According to r²SCAN+rVV10, NaZn$_{3}$GaSe$_{5}$ (space group No. 198) has a magnetic moment of 0.00 μB/formula unit.
At the r2SCAN meta-GGA level, HoThAl$_{6}$ (space group No. 187) (remark: 4f moments left out) shows a total magnetic moment of 0.00 μB per formula unit.
At the r²SCAN+rVV10 level, Cu$_{2}$MgSiSe$_{3}$S (space group No. 8) shows a net moment of 0.00 μB/formula unit.
At the vdW-DF-cx level, Mn2FeSi (space group P4/mmm) (remark: another spin order may be lower) shows a total magnetic moment of 3.02 μB/formula unit.
At the PBEsol+SOC level, MnCo$_{2}$InN (space group No. 123) shows a magnetic moment per formula unit of 2.49 μB.
At the r²SCAN+U level, Fe$_{2}$W$_{3}$O$_{12}$ (space group No. 6) shows a net moment per formula unit of 0.00 μB.
According to optB86b-vdW, SrCu2 (space group P6/mmm) has a magnetic moment of 0.00 μB per formula unit.
According to r²SCAN+rVV10, Cd5OS4 (space group I-4) has a magnetic moment per formula unit of 0.00 μB.
According to rev-vdW-DF2, VW3S3Se5 (space group P3m1) (remark: another spin order may be lower) has a magnetic moment of 0.83 μB per formula unit.
According to r2SCAN meta-GGA, ZrSi2O6 (space group C2/c) has a net magnetic moment of 0.00 μB/formula unit.
At the r2SCAN meta-GGA level, Y3Ni2Ge3 (space group Cmcm) shows a total magnetic moment of 0.00 μB per formula unit.
According to r2SCAN meta-GGA, FrAtBr (space group No. 139) has a total magnetic moment of 0.00 μB per formula unit.